YZrCo$_2$ in P4/mmm, no. 123 by r²SCAN → K$_0$ 104 GPa
Li$_3$NdHo$_2$Se$_6$ in C2/m, no. 12 by r²SCAN (remark: 4f levels left out) → hull distance 3 meV atom⁻¹, theoretical density 5.69 g cm⁻³
NaBeB$_3$O$_6$ in Pna2$_1$, no. 33, CB electrons by HSE06 + SOC → (PF/τ)_max (300 K) 3.4 ×10¹⁰ W/(m K² s), (PF/τ)_max (600 K) 9.2 ×10¹⁰ W/(m K² s), (PF/τ)_max (900 K) 16 ×10¹⁰ W/(m K² s)
La$_4$Cu$_2$O in I4/mmm, no. 139 by r²SCAN → lightness (L*) 79, a* -3, colour coordinate b* 6, C* 7
NaHgCl$_3$ in Pnma, no. 62 by r²SCAN+rVV10 → average Bader charge of Na 0.89 e, average Bader charge of Hg 0.90 e, average Bader charge of Cl -0.60 e
Ba$_2$AuP$_2$ in C2/m, no. 12 by r²SCAN+rVV10 → Ba 5d partial density of states at the Fermi level per eV per Ba atom 0.049, Au 5d partial density of states at the Fermi level per eV per Au atom 0.008, P 3p partial density of states at the Fermi level per eV per P atom 0.015
K$_3$AuBi$_2$ in C2/c, no. 15 by r²SCAN+rVV10 → average Bader charge of K 0.75 e, average Bader charge of Au -0.80 e, average Bader charge of Bi -0.73 e
SiO$_2$(001) [P4$_1$2$_1$2]/HfO$_2$(001) [Pbca] stack by r²SCAN+rVV10 with HSE06 band edges → valence-band offset (SiO$_2$ minus HfO$_2$) -0.18 eV, conduction-band offset (SiO$_2$ minus HfO$_2$) 1.36 eV